Simulation summary

HISS predicts that RhLiCu4 (#216) has a Poisson's ratio from the Hill-averaged bulk and shear moduli of 0.303, a longitudinal sound velocity vl (polycrystalline) of 4.828 km s⁻¹, a shear sound speed (polycrystalline) of 2.568 km s⁻¹ and a θD from the mean sound velocity of 364.7 K.